r2SCAN+rVV10 gives K2NaInBr4 (space group P2/m) a conventional cell volume of 264.1 Å³ and a number of atoms in the cell of 8. r2SCAN+D3(BJ) predicts that PbSiC$_{2}$ (space group P6$_{3}$mc) has a unit cell volume (8 atoms) of 113.0 Å³ and a volume per atom of 14.13 Å³. EAM (force field) gives WCu (space group P$\bar{1}$) (remark: doubtful) a conventional cell volume (4 atoms) of 59.00 Å³. DFT (r2SCAN) predicts that Zr$_{2}$Cu$_{3}$Al$_{3}$ (space group Im$\bar{3}$m) has a volume of the unit cell (32 atoms) of 512.0 Å³. DFT (r2SCAN) predicts that Zr$_{3}$CoIr$_{2}$ZnAl$_{2}$ (space group Amm2) has a conventional cell volume (18 atoms) of 299.9 Å³. MACE-MPA-0 (machine-learned potential) predicts that HfNb3C2N2 (space group P-6m2) has a unit-cell volume of 90.64 Å³ and a number of formula units Z of 1. MACE-MPA-0 (machine-learned potential) gives VMnB$_{4}$ (space group Pmmm) a volume of the conventional unit cell (Z = 1) of 45.58 Å³. MACE-MPA-0+D3(BJ) (machine-learned potential) predicts that Al$_{4}$As$_{3}$Sb (space group I$\bar{4}$2m) has a unit cell volume of 767.0 Å³, a number of formula units Z of 4 and a volume per atom of 23.97 Å³. DFT (r2SCAN) gives ordered ZnSe$_{0.2}$S$_{0.8}$ (space group P3m1) a unit-cell volume (20 atoms) of 404.0 Å³. DFT (r2SCAN) predicts that Mg$_{2}$ZrCu$_{4}$Ge (space group P4/mmm) has a unit-cell volume (8 atoms) of 122.3 Å³ and a volume per atom of 15.28 Å³. DFT (r2SCAN) gives FePt3H (space group Pm-3m) a unit cell volume of 62.15 Å³ and a number of atoms in the cell of 5. DFT (r2SCAN) predicts that Ni3Sn-type UPt$_{3}$ has a volume of the unit cell of 142.6 Å³ and a number of atoms in the cell of 8.